Calculated properties

HfAuAl (space group F-43m) by r²SCAN -> mass per unit volume 10.95 g/cm^3, energy above the convex hull of competing phases 20 meV atom⁻¹, crystal binding energy relative to isolated atoms 5.06 eV atom⁻¹
Gd2Mg3Au5 (space group R-3m) by GGA-PBE -> mass per unit volume 10.86 g/cm^3, energy above the convex hull of competing phases 13 meV atom⁻¹, crystal binding energy relative to isolated atoms 3.43 eV atom⁻¹, D(E_F) 0.55 per eV per atom